| Formula | Symmetry | Case | Theory | Remark | Result |
|---|---|---|---|---|---|
| indium digermanate | Fd-3m, cubic | vacancy on the In sublattice | r²SCAN with HSE06 band edges | - | number of unpaired electrons per defect of charge +3 0.00; number of unpaired electrons per defect of charge +2 1; number of unpaired electrons per defect of charge +1 0.00; number of unpaired electrons per defect of charge -2 1; number of unpaired electrons per defect of charge -3 0.00 |
| Ba6SrZr(BO3)6 | R-3, rhombohedral | Nb incorporated on the Zr sublattice | r²SCAN with HSE06 band edges | further charges may be stable | number of unpaired electrons per defect of charge +1 0.00; number of unpaired electrons per defect of charge 0 1; number of unpaired electrons per defect of charge -1 2 |
| CuCdGaS3 | Cm, monoclinic | vacancy on the Ga sublattice | r²SCAN with HSE06 band edges | further charges may be stable | number of unpaired electrons per defect of charge 0 1; number of unpaired electrons per defect of charge -2 1; number of unpaired electrons per defect of charge -3 0.00 |
| SrMg3TiN4 | I41/a, tetragonal | vacancy on the Mg sublattice, site 16f at 0.02 0.41 0.56 | r²SCAN with HSE06 band edges | - | number of unpaired electrons per defect of charge -1 1; number of unpaired electrons per defect of charge -2 0.00 |
| zinc orthosilicate | I-42d, tetragonal | N incorporated on the O sublattice | r²SCAN with HSE06 band edges | - | number of unpaired electrons per defect of charge +1 2; number of unpaired electrons per defect of charge 0 1; number of unpaired electrons per defect of charge -1 0.00 |
| CuScSb2S5 | Cmc21, orthorhombic | Zr incorporated on the Sc sublattice | r²SCAN+rVV10 with HSE06 band edges | - | number of unpaired electrons per defect of charge +1 0.00; number of unpaired electrons per defect of charge 0 1 |
| strontium tungsten oxide | P4/nbm, tetragonal | N incorporated on the O sublattice | r²SCAN with HSE06 band edges | further charges may be stable | number of unpaired electrons per defect of charge +3 2; number of unpaired electrons per defect of charge +2 1; number of unpaired electrons per defect of charge +1 0.00; number of unpaired electrons per defect of charge 0 1; number of unpaired electrons per defect of charge -1 0.00 |
| Ag2AlBS4 | I-4, tetragonal | vacancy on the B sublattice | r²SCAN with HSE06 band edges | further charges may be stable | number of unpaired electrons per defect of charge +1 0.00; number of unpaired electrons per defect of charge -1 2; number of unpaired electrons per defect of charge -2 1; number of unpaired electrons per defect of charge -3 0.00 |
| ordered Zr0.5Ti0.5O2 | P2/c, monoclinic | Nb incorporated on the Zr sublattice | r²SCAN with HSE06 band edges | further charges may be stable | number of unpaired electrons per defect of charge +1 0.00; number of unpaired electrons per defect of charge 0 1 |
| barium tungsten oxide-II | - | Ta incorporated on the W sublattice, site 4e at 0.01 0.16 0.42 | r²SCAN with HSE06 band edges | further charges may be stable | number of unpaired electrons per defect of charge +2 1; number of unpaired electrons per defect of charge +1 0.00; number of unpaired electrons per defect of charge -1 0.00 |
| LiTiF5 | C2/c, monoclinic | interstitial Li | r²SCAN with HSE06 band edges | further charges may be stable; Its formation energy is below zero at every Fermi level, so either the crystal takes up this defect in bulk, or a competing phase that would limit it isn't listed | number of unpaired electrons per defect of charge +1 0.00; number of unpaired electrons per defect of charge 0 1 |
| TiSn9O20 | C2/m | interstitial H | r²SCAN with HSE06 band edges | further charges may be stable | number of unpaired electrons per defect of charge +1 0.00; number of unpaired electrons per defect of charge 0 1 |